First-principles data

PBE+U run on Ge1 Li4 O10 Si1 Ti2 (P4̄m2) finished: unit cell volume (18 atoms) = 195.6 Å³
r²SCAN run on Mn3Fe3Ga2 (P-4m2) finished: unit cell volume (Z = 1) = 104.5 Å³